Calculated properties

Compound, Space group, Method, Result
Ce2Fe6Be11, R-3m, r2SCAN, "volume of the unit cell (hexagonal axes, 57 atoms) 641.2 Å³"
Li2GeO3, Cmc21, PBE, volume of the conventional unit cell 264.0 Å³; number of formula units Z 4
MgCd2ZnTe3S, #1, PET-OMat-S (machine-learned potential), volume of the conventional unit cell 249.4 Å³; number of formula units Z 1
MgNi2Ga, #225, r2SCAN, conventional cell volume 200.2 Å³; number of formula units Z 4; volume per atom 12.51 Å³